DFT results

At the r²SCAN+SOC level, the (10-10) surface of Hf6AlAs2 in P-62m (6.3 Å film) shows an average DOS within approximately ±0.2 eV of the Fermi level of 1.060 states/eV per atom.